First-principles data

According to DFT (r2SCAN), NiAs-type molybdenum mononitride (P6_3/mmc, #194) has a unit cell volume (4 atoms) of 39.84 Å³.

At the DFT (PBE) level, Mn2TiP (I4_1/amd, #141) shows a cell volume (32 atoms) of 394.6 Å³.

According to r2SCAN+rVV10, K4CsBr5 (I4/mmm, #139) has a unit-cell volume of 759.2 Å³ and a number of atoms in the cell of 20.

At the MACE-MPA-0 (machine-learned potential) level, Ir2BaO6 (P-31m, #162) shows a volume of the unit cell of 143.2 Å³ and a number of formula units Z of 1.

At the DFT (r2SCAN) level, Al4GaPd (I4_1/amd, #141) shows a cell volume (Z = 4) of 421.2 Å³.

According to DFT (r2SCAN), Heusler Pd2LiGe has a unit cell volume of 218.7 Å³ and a number of atoms in the cell of 16.

At the HSE12s level, SnMg3S4 (P4/mmm, #123) shows a cell volume V (Z = 1) of 156.2 Å³.

At the SevenNet-0 (machine-learned potential) level, skutterudite Fe4BaSb12 shows a volume of the unit cell of 793.1 Å³, a number of atoms in the cell of 34 and a volume per atom of 23.33 Å³.

At the r2SCAN+rVV10 level, scandium phosphide (ScP) (P6_3/mmc, #194) shows a unit-cell volume of 91.52 Å³ and a number of formula units Z of 2.

According to DFT (r2SCAN), Zr2YN3 (I4/mmm, #139) has a cell volume (12 atoms) of 153.6 Å³.

According to DFT (r2SCAN), Ru2YLaCSi2 (Cm, #8) has a cell volume (14 atoms) of 250.7 Å³ and a volume per atom of 17.91 Å³.

At the PET-MAD-S 1.6 (machine-learned potential) level, YTe2 (P4/nmm, #129) shows a volume of the unit cell of 175.4 Å³ and a number of atoms in the cell of 6.